Calculated properties

PET-MAD-S 1.6 (machine-learned potential) predicts that Ta2NbWC4 (R3m, #160) has a conventional cell volume (hexagonal axes) of 263.0 Å³ and a number of atoms in the cell of 24.
DFT (r2SCAN) predicts that VFe3Al2 (P-3m1, #164) has a unit cell volume (6 atoms) of 72.66 Å³.
DFT (r2SCAN) gives SrSbAs2 (C2/m) a volume of the conventional unit cell (Z = 4) of 458.2 Å³.
DFT (r2SCAN) gives ZrVC2 (P4/mmm, #123) a volume of the conventional unit cell (4 atoms) of 44.38 Å³.
r²SCAN+rVV10 gives US2Cl2 (C2/m, #12) a unit cell volume (20 atoms) of 531.6 Å³ and a volume per atom of 26.58 Å³.
r²SCAN+rVV10 predicts that Mg2Al2PbC2 (P-3m1) has a volume of the conventional unit cell (Z = 2) of 208.6 Å³.
DFT (PBEsol) gives Ca3AuIn2 (P4/mmm, #123) a volume of the unit cell of 154.3 Å³, a number of formula units Z of 1 and a volume per atom of 25.72 Å³.
DFT (r2SCAN) predicts that Ti5WZn2 (I4/mmm) has a cell volume of 257.0 Å³ and a number of formula units Z of 2.